Compound, Symmetry, Case, Theory, Remark, Result
Ga3O3(PO4), R3m, Zn on Ga's site, r2SCAN with HSE06 band edges, further charges may be stable, ZPL position for electron capture by a center of charge 0 3.56 eV; reorganization energy for electron capture by the q = 0 defect 1.34 eV; average phonon energy for electron capture in charge state 0 57 meV; lower limit on the Huang–Rhys factor for electron capture by a center of charge 0 23.7; classical energy barrier to non-radiative electron capture by the defect in charge state 0 0.92 eV; peak emission energy Eem for electron capture at charge 0 (if radiative) 2.22 eV
MgCdTe2, "Cm, No. 8", "antisite Cd on the Te sublattice (Cd_Te), crystallographic site 2a located at 0.81, 0, 0.93", r2SCAN+rVV10 with HSE06 band edges, further charges may be stable, ZPL position for electron capture by a center of charge +1 1.22 eV; reorganization energy for electron capture by the q = +1 defect 0.82 eV; average phonon energy for electron capture in charge state +1 13 meV; lower limit on the Huang–Rhys factor for electron capture by a center of charge +1 65.0; classical energy barrier to non-radiative electron capture by the defect in charge state +1 0.05 eV
Ba(OH)Br, Pnma, Br vacancy, r2SCAN with HSE06 band edges, -, ZPL energy for hole capture by the 0 charge state 4.52 eV; E_rel (h⁺ capture at q = 0) 0.94 eV; avg. phonon energy (h⁺ capture at q = 0) 45 meV; classical barrier ΔEb for non-radiative hole capture in the 0 charge state 3.42 eV; emission peak energy for radiative hole capture in charge state 0 3.58 eV; full width at half maximum of the emission band at 300 K for hole capture at charge 0 0.58 eV
YOF, Pnma, N on O's site, r2SCAN with HSE06 band edges, -, ZPL position for electron capture by a center of charge 0 4.28 eV; reorganization energy for electron capture by the q = 0 defect 1.34 eV; average phonon energy for electron capture in charge state 0 52 meV; lower limit on the Huang–Rhys factor for electron capture by a center of charge 0 25.9; classical energy barrier to non-radiative electron capture by the defect in charge state 0 1.62 eV; peak emission energy Eem for electron capture at charge 0 (if radiative) 2.94 eV
monoclinic Ga2S3, Cc, interstitial S, r2SCAN with HSE06 band edges, -, "ZPL energy for hole capture by the -2 charge state 1.76 eV; E_rel (h⁺ capture at q = -2) 0.74 eV; avg. phonon energy (h⁺ capture at q = -2) 20 meV; S (Huang–Rhys, lower bound) for h⁺ capture at q = -2 37.6; classical barrier ΔEb for non-radiative hole capture in the -2 charge state 0.36 eV; emission peak energy for radiative hole capture in charge state -2 1.03 eV"
3R-MoSeS, "R3m, No. 160", F incorporated on the Se sublattice (F_Se), r2SCAN+rVV10 with HSE06 band edges, -, ZPL position for electron capture by a center of charge +1 0.71 eV; reorganization energy for electron capture by the q = +1 defect 0.25 eV; average phonon energy for electron capture in charge state +1 23 meV; lower limit on the Huang–Rhys factor for electron capture by a center of charge +1 10.7; classical energy barrier to non-radiative electron capture by the defect in charge state +1 0.22 eV; peak emission energy Eem for electron capture at charge +1 (if radiative) 0.47 eV
orthorhombic perovskite BaTiO3, -, "N incorporated on the O sublattice (N_O), Wyck. 4e, frac. coords [0.5, 0.24, 0.27]", r2SCAN with HSE06 band edges, "By its imaginary polar vibration the perfect crystal would distort at 0 K, and these numbers are for the undistorted form", ZPL position for electron capture by a center of charge 0 2.14 eV; reorganization energy for electron capture by the q = 0 defect 1.08 eV; average phonon energy for electron capture in charge state 0 56 meV; lower limit on the Huang–Rhys factor for electron capture by a center of charge 0 19.1; classical energy barrier to non-radiative electron capture by the defect in charge state 0 0.26 eV; peak emission energy Eem for electron capture at charge 0 (if radiative) 1.06 eV
LaCuOSe, "P4/nmm, No. 129", Zr incorporated on the La sublattice (Zr_La), r2SCAN with HSE06 band edges, further charges may be stable, "ZPL energy for hole capture by the 0 charge state 1.83 eV; E_rel (h⁺ capture at q = 0) 0.41 eV; avg. phonon energy (h⁺ capture at q = 0) 56 meV; S (Huang–Rhys, lower bound) for h⁺ capture at q = 0 7.4; classical barrier ΔEb for non-radiative hole capture in the 0 charge state 1.22 eV; emission peak energy for radiative hole capture in charge state 0 1.42 eV"
scheelite-type HfGeO4, -, Ge interstitial (Ge_i), DD-RSH-CAM, -, ZPL energy for hole capture by the +1 charge state 4.94 eV; E_rel (h⁺ capture at q = +1) 1.22 eV; emission peak energy for radiative hole capture in charge state +1 3.72 eV; full width at half maximum of the emission band at 300 K for hole capture at charge +1 0.78 eV
C15H13ClN2O2S, "P-1, No. 2", "F incorporated on the O sublattice (F_O), 2i position, fractional coordinates 0.43, 0.43, 0.11", r2SCAN+rVV10 with HSE06 band edges, -, ZPL position for electron capture by a center of charge +1 2.11 eV; reorganization energy for electron capture by the q = +1 defect 0.29 eV; average phonon energy for electron capture in charge state +1 149 meV; peak emission energy Eem for electron capture at charge +1 (if radiative) 1.82 eV; PL band width W(300 K) for electron capture by the +1 state 0.49 eV
orthorhombic-I HfO2, Pbca, "N on O's site, site 8c at 0.13 0.71 0.37", r2SCAN with HSE06 band edges, -, ZPL position for electron capture by a center of charge 0 3.57 eV
Na6CdCl8, Fm-3m, Li on Cd's site, r2SCAN with HSE06 band edges, -, ZPL position for electron capture by a center of charge 0 4.70 eV; reorganization energy for electron capture by the q = 0 defect 1.72 eV; average phonon energy for electron capture in charge state 0 28 meV; lower limit on the Huang–Rhys factor for electron capture by a center of charge 0 61.4; classical energy barrier to non-radiative electron capture by the defect in charge state 0 1.29 eV; peak emission energy Eem for electron capture at charge 0 (if radiative) 2.98 eV
Na4MgTeO6, "C2, No. 5", antisite Na on the Mg sublattice (Na_Mg), r2SCAN with HSE06 band edges, further charges may be stable, ZPL position for electron capture by a center of charge 0 2.80 eV; reorganization energy for electron capture by the q = 0 defect 1.33 eV; average phonon energy for electron capture in charge state 0 58 meV; lower limit on the Huang–Rhys factor for electron capture by a center of charge 0 23.2; classical energy barrier to non-radiative electron capture by the defect in charge state 0 0.40 eV; peak emission energy Eem for electron capture at charge 0 (if radiative) 1.47 eV
ICl3, "P2_1/c, No. 14", "Se incorporated on the Cl sublattice (Se_Cl), Wyck. 4e, frac. coords [0.29, 0.08, 0.32]", r2SCAN+rVV10 with HSE06 band edges, -, ZPL energy for hole capture by the -1 charge state 1.66 eV; E_rel (h⁺ capture at q = -1) 0.60 eV; emission peak energy for radiative hole capture in charge state -1 1.06 eV; full width at half maximum of the emission band at 300 K for hole capture at charge -1 0.42 eV
normal spinel Mg2TiO4, -, interstitial H (H_i), r2SCAN with HSE06 band edges, -, ZPL energy for hole capture by the -1 charge state 3.81 eV; E_rel (h⁺ capture at q = -1) 1.81 eV; emission peak energy for radiative hole capture in charge state -1 2.00 eV; full width at half maximum of the emission band at 300 K for hole capture at charge -1 0.82 eV
LaPS4, "I4_1/acd, No. 142", "Eu incorporated on the La sublattice (Eu_La), on the 8b lattice site at 0, 0.25, 0.12", r2SCAN+rVV10 with HSE06 band edges, -, "ZPL energy for hole capture by the -1 charge state 1.77 eV; E_rel (h⁺ capture at q = -1) 0.25 eV; avg. phonon energy (h⁺ capture at q = -1) 37 meV; S (Huang–Rhys, lower bound) for h⁺ capture at q = -1 6.7; classical barrier ΔEb for non-radiative hole capture in the -1 charge state 2.32 eV; emission peak energy for radiative hole capture in charge state -1 1.52 eV"